Computed values

formula	symmetry	functional	remark	total magnetic moment per formula unit [μB]
Gd3Ru8B2C4	No. 69	PBE+U	another spin order may be lower	21.22
Ti5Fe2SiC5	No. 123	r2SCAN	-	0.00
ZrMnSn	No. 194	r2SCAN	-	3.4
Zr4TiCu	No. 123	r2SCAN	-	0.00
Fe2VSe3	No. 14	HSE06	-	0.00
CdZnTeS	No. 160	r2SCAN	-	0.00
VZrN2Cl	No. 22	HSE06	-	0.00
Na7LiO4	No. 6	r2SCAN	-	0.00